DFT results

compound  space group  method  mean bond length at the Fe site for 9-fold coordination [Å]
Ti4FeCoIn2  P-1  DFT-r2SCAN  2.539